We ran DFT-r2SCAN on LaY4Pd3 (P4/mmm) and found that its highest vibration at Γ, without the longitudinal shift is 175 cm⁻¹, its lowest optical vibration is 40 cm⁻¹ and its frequency of La in step with its own copies is 62 cm⁻¹.